Simulation summary

Crystal, Symmetry, System, Method, Result
BaSnO2, P21/c, -, "HSE06 with spin-orbit coupling where it matters, at 300 K", valence-band DOS effective mass m_d* from HSE06 1.66 m_e
orthorhombic Ca2CoPdZn, Imm2, using the Ca2IrPdZn cell parameters, optPBE-vdW, magnetic moment per atom 0.0 Bohr magnetons per atom